compound, symmetry, method, plasma energy [eV], Fermi velocity vF (rms) [×10⁵ m/s], ρ0 × λ [×10⁻¹⁶ Ω m²], minimum unscreened plasma frequency [eV], maximum plasma frequency [eV], resistivity scaling figure of merit ρλ for the best axis [×10⁻¹⁶ Ω m²]
CrV2Se6, C2/m, r2SCAN+rVV10, 1.55, 2.23, 52.1, 0.33, 2.15, 29.6